compound	symmetry	method	result
Cs2SbH	Pnma	r2SCAN+rVV10	unit cell volume 747.8 Å³; number of formula units Z 4
Ca4ScNbSe8	C2/m	PET-MAD-S 1.6 (machine-learned potential)	volume of the unit cell 756.2 Å³; number of atoms in the cell 28; volume per atom 27.01 Å³
TaIrCuAl	F-43m	B3PW91	cell volume (16 atoms) 234.1 Å³
ArNi2F6	Fd-3m	r2SCAN+rVV10	volume of the conventional unit cell (72 atoms) 949.7 Å³
Ba2Au3Ga	Fmmm	r2SCAN	unit cell volume (Z = 8) 1362 Å³; volume per atom 28.37 Å³
Tl2CaUSe4	P2/m	r2SCAN+rVV10	unit cell volume 234.3 Å³; number of formula units Z 1
Zr2Ge	I4/mcm	PET-OMat-S (machine-learned potential)	cell volume V (Z = 4) 241.4 Å³; volume per atom 20.12 Å³
hexagonal zinc metatitanate	-	SevenNet-l3i5 (machine-learned potential)	unit-cell volume (hexagonal axes) 320.7 Å³; number of atoms in the cell 30